DFT results

According to HSE06, MgCaO2 [No. 166] has a calculated max. energy gap near E_F of 6.078 eV and a calculated HOMO-LUMO energy gap ΔE_HL of 6.078 eV.

According to PBEsol, a neutral O vacancy defect (Vac_O) (site 3 of 4) in CaZrNb2O8 [No. 5] (24-atom supercell) has a calculated max. energy gap near E_F of 2.493 eV and a calculated HOMO-LUMO energy gap ΔE_HL of 0.525 eV.

At the mBJ level, a neutral S vacancy (next to 3 In) in InGaS2 [Pmn21] (32-atom cell) (remark: doubtful) shows a calculated max. energy gap near E_F of 1.154 eV and a calculated HOMO-LUMO energy gap ΔE_HL of 1.154 eV.

According to optB88-vdW, WMo3S8 [Pmm2] has a calculated max. energy gap near E_F of 0.787 eV and a calculated HOMO-LUMO energy gap ΔE_HL of 0.787 eV.

According to r²SCAN+rVV10, Y2TaNbO8 [No. 5] has a calculated max. energy gap near E_F of 4.070 eV and a calculated HOMO-LUMO energy gap ΔE_HL of 4.070 eV.

At the r²SCAN0 level, In substituting for Si (site 1 of 2) in SnGeSi2O8 [Cmm2] (1 in 4) shows a calculated max. energy gap near E_F of 3.309 eV and a calculated HOMO-LUMO energy gap ΔE_HL of 0.000 eV.

According to rev-vdW-DF2, MoWSe3Te [P3m1] has a calculated max. energy gap near E_F of 0.592 eV and a calculated HOMO-LUMO energy gap ΔE_HL of 0.592 eV.

According to r2SCAN, substitutional Cl on the O site (Cl_O) (next to 1 Al) in In2ScAlO6 [No. 187] (1 in every 18 substituted) has a calculated max. energy gap near E_F of 2.509 eV and a calculated HOMO-LUMO energy gap ΔE_HL of 0.000 eV.